SnCd2As2 (P-3m1) by r2SCAN+rVV10 → unit cell volume 120.5 Å³, number of atoms in the cell 5
FeVF6 (R-3) by r2SCAN → volume of the conventional unit cell (hexagonal axes, 24 atoms) 301.7 Å³, volume per atom 12.57 Å³
Zr2Hf2C3O (R-3m) by r2SCAN → cell volume V (hexagonal axes) 302.3 Å³, number of atoms in the cell 24
Cd3HgO4 (Pmmm) by LDA → cell volume 104.1 Å³, number of formula units Z 1
Rh6ScY4Ge6 (Im-3m) by r2SCAN → unit cell volume (Z = 2) 614.7 Å³
Ag2TeS (Cmc2_1) by PET-MAD-S 1.6 (machine-learned potential) → cell volume V 399.0 Å³, number of formula units Z 4
Ti2YAs3 (I4/mmm) by PBEsol → volume of the conventional unit cell (Z = 2) 228.9 Å³, volume per atom 19.08 Å³
Al2InN3 (Imm2) by PET-MAD-S 1.6 (machine-learned potential) → unit cell volume 143.1 Å³, number of atoms in the cell 12